Calculated properties

When −2%-strained Si(111) terminated with H, OH and SH in a 1:1:1 ratio is calculated with our DFT code (r²SCAN), the IP is 4.82 eV and the E$_{ea}$ is 4.28 eV.
We ran VASP (HSE06) on the hydrogen-functionalized (111) Si face of cubic (3C) SiC at a strain of +1% and found that its IP is 6.40 eV and its E$_{ea}$ is 4.22 eV.
When (111)-oriented silicon with a mixed monolayer (⅓ H, ⅔ OH) under an applied strain of −1.7% is calculated with VASP (HSE06), the IP is 4.74 eV and the E$_{ea}$ is 3.74 eV.